Computed values

Formula & Space group & Functional & Remark & Result \\
\hline
amorphous Zr–Ti–B (59 at.% Zr, 16 at.% Ti and 25 at.% B) & - & r2SCAN & a learned potential made the glass & density of states N(E$_{F}$) 0.86 per eV per atom; noninteracting Sommerfeld coefficient 2.4 ×10⁻⁴ k_B/K per atom \\
amorphous Ni–Mo–B (56 at.% Ni, 21 at.% Mo and 23 at.% B) & - & r2SCAN & a learned potential made the glass & density of states N(E$_{F}$) 0.70 per eV per atom; noninteracting Sommerfeld coefficient 2.0 ×10⁻⁴ k_B/K per atom \\
amorphous Nb–Cu–Ni–Ti–Zr (30 at.% Nb, 20 at.% Cu, 20 at.% Ni, 15 at.% Ti and 15 at.% Zr) & - & r2SCAN & a learned potential made the glass & density of states N(E$_{F}$) 0.89 per eV per atom; noninteracting Sommerfeld coefficient 2.5 ×10⁻⁴ k_B/K per atom \\
Cs2LiYbAt6 & Fm-3m & r²SCAN+rVV10 & - & electronic density of states at the Fermi level N(E$_{F}$) 1.04 per eV per atom; Sommerfeld constant without mass enhancement 24.5 mJ/(mol K²); density ρ 6.32 g/cm3 \\
amorphous W80N20 & - & r2SCAN & a learned potential made the glass & density of states N(E$_{F}$) 0.53 per eV per atom; noninteracting Sommerfeld coefficient 1.4 ×10⁻⁴ k_B/K per atom \\
amorphous Mg–Ag–Cu (70 at.% Mg, 15 at.% Ag and 15 at.% Cu) & - & r2SCAN & a learned potential made the glass & density of states N(E$_{F}$) 0.26 per eV per atom; noninteracting Sommerfeld coefficient 0.72 ×10⁻⁴ k_B/K per atom \\
amorphous WBN (atomic ratio W:B:N = 50:40:10) & - & r2SCAN & a learned potential made the glass & density of states N(E$_{F}$) 0.35 per eV per atom; noninteracting Sommerfeld coefficient 1.01 ×10⁻⁴ k_B/K per atom \\
amorphous Cu–Hf (69 at.% Cu and 31 at.% Hf) & - & r2SCAN & a learned potential made the glass & density of states N(E$_{F}$) 0.56 per eV per atom; noninteracting Sommerfeld coefficient 1.6 ×10⁻⁴ k_B/K per atom \\